When CdZn2Ga (space group P4/mmm) is calculated with HISS, the unit-cell volume (4 atoms) is 71.89 Å³.
When strontium aluminum tantalate (Sr2AlTaO6) (space group C2/m) is calculated with DFT (PBE), the unit-cell volume is 243.7 Å³ and the number of atoms in the cell is 20.
When potassium triniobate (KNb3O8) (space group Cmcm) is calculated with DFT (r2SCAN), the unit-cell volume is 725.8 Å³, the number of atoms in the cell is 48 and the volume per atom is 15.12 Å³.
When manganese fluorosilicate (MnSiF6) (space group Fm-3m) is calculated with DFT (r2SCAN), the unit-cell volume (32 atoms) is 435.5 Å³.
We ran MACE-MPA-0 (machine-learned potential) on cupric oxide (CuO) (space group P4_2/mmc) and found that its unit-cell volume is 44.76 Å³ and its number of formula units Z is 2.
We ran PET-MAD-S 1.6 (machine-learned potential) on WMo2Si6 (space group C222) and found that its unit-cell volume is 238.7 Å³ and its number of atoms in the cell is 18.
We ran DFT (PBEsol) on ZrTiV3Ir (space group R3m) and found that its unit-cell volume (hexagonal axes) is 276.0 Å³ and its number of formula units Z is 3.
When HgCdSSe (space group R3m) is calculated with DFT (PBEsol), the unit-cell volume (hexagonal axes) is 322.3 Å³, the number of formula units Z is 3 and the volume per atom is 26.85 Å³.
We ran DFT (PBEsol) on Sn3SiS8 (space group C2) and found that its unit-cell volume is 611.0 Å³ and its number of formula units Z is 2.
When Ag5SbPON (space group P1) is calculated with r2SCAN+rVV10, the unit-cell volume (Z = 8) is 1220 Å³.
We ran DFT (r2SCAN) on TlAl3Mo3O11 (space group P63mc) and found that its unit-cell volume (Z = 2) is 380.9 Å³.
When rock-salt MgS (space group Fm-3m) is calculated with DFT (PBEsol), the unit-cell volume (Z = 4) is 138.8 Å³ and the volume per atom is 17.35 Å³.